When pyrite-type RuTe$_2$ is calculated with r2SCAN meta-GGA, the root mean square displacement (RMSD) of ruthenium atoms along a single axis at 0 K is 3.1 pm, the root mean square displacement (RMSD) of ruthenium atoms along a single axis at 300 K is 5.6 pm, the root mean square displacement (RMSD) of tellurium atoms along a single axis at 0 K is 3.1 pm and the root mean square displacement (RMSD) of tellurium atoms along a single axis at 300 K is 6.0 pm.

When Sn(SeO3)2 (space group P21/c) is calculated with r2SCAN meta-GGA, the root mean square displacement (RMSD) of oxygen atoms along a single axis at 0 K is 6.6 pm, the root mean square displacement (RMSD) of oxygen atoms along a single axis at 300 K is 13.5 pm, the root mean square displacement (RMSD) of selenium atoms along a single axis at 0 K is 4.0 pm, the root mean square displacement (RMSD) of selenium atoms along a single axis at 300 K is 9.7 pm, the root mean square displacement (RMSD) of tin atoms along a single axis at 0 K is 3.4 pm and the root mean square displacement (RMSD) of tin atoms along a single axis at 300 K is 9.0 pm.